At the r²SCAN+U level, U₃CaRa₄O₁₂ (space group C2/m, No. 12) shows a volume of the conventional unit cell (Z = 2) of 700.8 Å³ and a volume per atom of 17.52 Å³.
According to DFT-PBEsol, PdTeSe (space group P3m1) has a volume of the conventional unit cell (3 atoms) of 64.13 Å³.